DFT (r2SCAN) gives ScSn (No. 63) an electrons per atom (filled shells, Sc 3d) of 1.9, a band centre from the Fermi level (filled shells, Sc 3d) of -1.55 eV, an electrons per atom (filled shells, Sn 5s) of 1.4, a band centre from the Fermi level (filled shells, Sn 5s) of -7.72 eV, an electrons per atom (filled shells, Sn 5p) of 3.1 and a band centre from the Fermi level (filled shells, Sn 5p) of -2.63 eV. r2SCAN+U+rVV10 predicts that Sn2WF8 (C2/m) has an electrons per atom (filled shells, Sn 5s) of 1.7, a band centre from the valence band top (filled shells, Sn 5s) of -3.69 eV, an electrons per atom (filled shells, Sn 5p) of 0.8, a band centre from the valence band top (filled shells, Sn 5p) of -4.35 eV, an electrons per atom (filled shells, W 5d) of 3.3 and a band centre from the valence band top (filled shells, W 5d) of -3.97 eV. r2SCAN+rVV10 gives C₆H₁₁N₃O₃ (No. 4) an electrons per atom (filled shells, C 2p) of 2.5, a band centre from the valence band top (filled shells, C 2p) of -4.92 eV, an electrons per atom (filled shells, H 1s) of 0.6, a band centre from the valence band top (filled shells, H 1s) of -5.24 eV, an electrons per atom (filled shells, O 2p) of 4.7 and a band centre from the valence band top (filled shells, O 2p) of -2.72 eV. r2SCAN+rVV10 gives Y8PtSb3Te4 (R-3m) an electrons per atom (filled shells, Y 4d) of 2.1, a band centre from the Fermi level (filled shells, Y 4d) of -2.91 eV, an electrons per atom (filled shells, Pt 5d) of 8.9, a band centre from the Fermi level (filled shells, Pt 5d) of -3.62 eV, an electrons per atom (filled shells, Sb 5s) of 1.5 and a band centre from the Fermi level (filled shells, Sb 5s) of -9.76 eV. DFT (r2SCAN) gives Ni₁₅IrGe₄ (No. 123) an electrons per atom (filled shells, Ge 4p) of 3.1 and a band centre from the Fermi level (filled shells, Ge 4p) of -4.99 eV. r2SCAN+U+rVV10 predicts that CdMn2SnCl8 (P2/m) has an electrons per atom (filled shells, Sn 5p) of 1.3, an electrons per atom (filled shells, Cl 3p) of 5.6 and a band centre from the valence band top (filled shells, Cl 3p) of -3.05 eV. DFT (r2SCAN) predicts that BaNbS₃ (No. 221) has an electrons per atom (filled shells, Ba 5p) of 6.0, a band centre from the Fermi level (filled shells, Ba 5p) of -13.73 eV, an electrons per atom (filled shells, Nb 4d) of 4.1, an electrons per atom (filled shells, S 3p) of 4.8 and a band centre from the Fermi level (filled shells, S 3p) of -3.66 eV. DFT (r2SCAN) gives CaNi3P2 (C2/m) an electrons per atom (filled shells, Ni 3d) of 8.9, a band centre from the Fermi level (filled shells, Ni 3d) of -2.28 eV, an electrons per atom (filled shells, P 3p) of 4.1 and a band centre from the Fermi level (filled shells, P 3p) of -4.65 eV. r2SCAN+rVV10 gives C₇H₅ClN₂O (No. 14) an electrons per atom (filled shells, C 2p) of 2.6, a band centre from the valence band top (filled shells, C 2p) of -5.74 eV, an electrons per atom (filled shells, H 1s) of 0.6, a band centre from the valence band top (filled shells, H 1s) of -7.32 eV, an electrons per atom (filled shells, O 2p) of 4.3 and a band centre from the valence band top (filled shells, O 2p) of -6.42 eV. DFT (r2SCAN) predicts that LaZrNi₂ (No. 123) has an electrons per atom (filled shells, La 5d) of 2.5, a band centre from the Fermi level (filled shells, La 5d) of -1.86 eV, an electrons per atom (filled shells, La 4f) of 0.2, a band centre from the Fermi level (filled shells, La 4f) of -1.31 eV, an electrons per atom (filled shells, Zr 4d) of 3.2 and a band centre from the Fermi level (filled shells, Zr 4d) of -2.49 eV. DFT (r2SCAN) gives Rh₄GaGe₃ (No. 146) an electrons per atom (filled shells, Rh 4d) of 8.4, a band centre from the Fermi level (filled shells, Rh 4d) of -2.86 eV, an electrons per atom (filled shells, Ga 4s) of 1.1, a band centre from the Fermi level (filled shells, Ga 4s) of -7.18 eV, an electrons per atom (filled shells, Ga 4p) of 2.1 and a band centre from the Fermi level (filled shells, Ga 4p) of -4.35 eV. r2SCAN+rVV10 predicts that C₆H₆O₂S (No. 14) has an electrons per atom (filled shells, C 2p) of 2.5, a band centre from the valence band top (filled shells, C 2p) of -5.49 eV, an electrons per atom (filled shells, H 1s) of 0.6, a band centre from the valence band top (filled shells, H 1s) of -5.94 eV, an electrons per atom (filled shells, O 2p) of 4.0 and a band centre from the valence band top (filled shells, O 2p) of -5.64 eV. r2SCAN+U gives TlCoCrF6 (Cm) an electrons per atom (filled shells, Cr 3d) of 3.8, a band centre from the valence band top (filled shells, Cr 3d) of -2.69 eV, an electrons per atom (filled shells, F 2p) of 5.7 and a band centre from the valence band top (filled shells, F 2p) of -4.32 eV. DFT (r2SCAN) predicts that Y2Co3AlGe4 (P-4m2) has an electrons per atom (filled shells, Y 4d) of 2.2, a band centre from the Fermi level (filled shells, Y 4d) of -2.82 eV, an electrons per atom (filled shells, Co 3d) of 8.0, a band centre from the Fermi level (filled shells, Co 3d) of -1.64 eV, an electrons per atom (filled shells, Al 3p) of 2.2 and a band centre from the Fermi level (filled shells, Al 3p) of -4.55 eV. DFT (r2SCAN) gives CuAl (No. 221) an electrons per atom (filled shells, Cu 3d) of 9.7, a band centre from the Fermi level (filled shells, Cu 3d) of -4.70 eV, an electrons per atom (filled shells, Al 3p) of 2.5 and a band centre from the Fermi level (filled shells, Al 3p) of -5.05 eV. r2SCAN+rVV10 predicts that Cs2Ge2S5 (C2/c) has an electrons per atom (filled shells, Cs 5p) of 6.0, a band centre from the valence band top (filled shells, Cs 5p) of -7.25 eV, an electrons per atom (filled shells, Ge 4s) of 1.2, a band centre from the valence band top (filled shells, Ge 4s) of -9.93 eV, an electrons per atom (filled shells, Ge 4p) of 2.2 and an electrons per atom (filled shells, S 3p) of 4.7. DFT (r2SCAN) predicts that YGaIrO₆ (No. 163) has an electrons per atom (filled shells, Y 4d) of 1.0, a band centre from the valence band top (filled shells, Y 4d) of -3.49 eV, an electrons per atom (filled shells, Ga 4s) of 0.5, a band centre from the valence band top (filled shells, Ga 4s) of -5.91 eV, an electrons per atom (filled shells, Ga 4p) of 0.7 and a band centre from the valence band top (filled shells, Ga 4p) of -4.42 eV. DFT (r2SCAN) predicts that ZrMn6Fe6 (Cm) has an electrons per atom (filled shells, Zr 4d) of 3.1, a band centre from the Fermi level (filled shells, Zr 4d) of -2.17 eV, an electrons per atom (filled shells, Mn 3d) of 5.7, a band centre from the Fermi level (filled shells, Mn 3d) of -2.83 eV, an electrons per atom (filled shells, Fe 3d) of 6.8 and a band centre from the Fermi level (filled shells, Fe 3d) of -2.47 eV. DFT (r2SCAN) predicts that SrCe₂PN₅ (No. 140) has an electrons per atom (filled shells, Ce 5d) of 1.6, a band centre from the valence band top (filled shells, Ce 5d) of -3.27 eV, an electrons per atom (filled shells, Ce 4f) of 1.0, a band centre from the valence band top (filled shells, Ce 4f) of -1.50 eV, an electrons per atom (filled shells, P 3p) of 1.1 and a band centre from the valence band top (filled shells, P 3p) of -5.26 eV. r2SCAN+rVV10 predicts that Tl₂Sr₃Cl₈ (No. 12) has an electrons per atom (filled shells, Tl 6s) of 2.0, a band centre from the valence band top (filled shells, Tl 6s) of -2.67 eV, an electrons per atom (filled shells, Tl 6p) of 0.7, an electrons per atom (filled shells, Cl 3p) of 5.7 and a band centre from the valence band top (filled shells, Cl 3p) of -1.53 eV. DFT (r2SCAN) predicts that Ni₆Ga₈Si (No. 148) has an electrons per atom (filled shells, Si 3p) of 2.8 and a band centre from the Fermi level (filled shells, Si 3p) of -4.73 eV. r2SCAN+U gives Tl₅Np₂Cl₁₂ (No. 1) an electrons per atom (filled shells, Tl 6s) of 2.0, a band centre from the valence band top (filled shells, Tl 6s) of -3.34 eV, an electrons per atom (filled shells, Tl 6p) of 0.7, an electrons per atom (filled shells, Np 6d) of 1.8, an electrons per atom (filled shells, Np 5f) of 4.0 and a band centre from the valence band top (filled shells, Np 5f) of -1.45 eV. DFT (r2SCAN) predicts that Ti₂PdPt₅ (No. 55) has an electrons per atom (filled shells, Ti 3d) of 2.7, a band centre from the Fermi level (filled shells, Ti 3d) of -3.46 eV, an electrons per atom (filled shells, Pd 4d) of 9.2, a band centre from the Fermi level (filled shells, Pd 4d) of -3.80 eV, an electrons per atom (filled shells, Pt 5d) of 9.0 and a band centre from the Fermi level (filled shells, Pt 5d) of -4.17 eV. r2SCAN+U gives Rb₃V₂Cl₂F₅ (No. 139) an electrons per atom (filled shells, F 2p) of 5.7 and a band centre from the valence band top (filled shells, F 2p) of -5.35 eV.